PBEsol+DMFT gives Cr8InGa (P4/m, #83) (shear strain of +3% between the [110] and [001] directions) a Sommerfeld coefficient γ of 26.38 mJ/(mol K²).
PBEsol predicts that HfPbO4 (Cmmm, #65) has a minimum optical phonon frequency ω_min at the Γ point (imaginary modes negative) of 93.87 cm-1, an average linear thermal expansion coefficient at 300 K of 3.162 ppm/K, a Gruneisen gamma at 300 K of 0.657, an isobaric heat capacity at 300 K of 119.52 J/(mol K) and a S at 298.15 K of 135.24 J/(mol K).